Computed values

Tb3FeB7 (Cmcm)
functional: r2SCAN
minimum B–B interatomic distance: 1.70 Å
first-neighbor distance r(Fe–B): 2.26 Å
first-neighbor distance r(Tb–B): 2.62 Å

Hf2TiNi2Pd2P4 (Pm)
functional: r2SCAN
real part ε1 of the complex permittivity for 633 nm light: 5.4
dielectric loss factor ε″ at 633 nm wavelength: 24

TlSbP2Se6 (P21)
functional: r2SCAN+rVV10 and r2SCAN
elastic stiffness C11: 37.6 GPa
elastic stiffness C12: 15.9 GPa
elastic stiffness C13: 15.3 GPa
elastic stiffness C22: 24.0 GPa
elastic stiffness C23: 19.0 GPa
elastic stiffness C33: 33.0 GPa

NbP3O9 (Cc)
functional: r2SCAN
onset of opposite-spin states below the top of the valence band: 4.32 eV
spin splitting between the conduction band edges: 0.92 eV